Computed values

compound & case & method & average Au 4f7/2 screening shift [eV] \\
\hline
L12 LiAu3 & element: Au & r2SCAN meta-GGA & -0.03 \\